DFT results

| Formula | Space group | Functional | Mean longitudinal polar phonon [meV] |
|---|---|---|---|
| double perovskite AlO6Sr2Ta | Fm-3m, #225 | r2SCAN meta-GGA | 75 |